Simulation summary

- Ac2MgTiO6 [R-3]: r²SCAN magnetic moment 0.00 μB/formula unit
- Ta3V [R-3m]: r²SCAN magnetic moment 0.00 μB/formula unit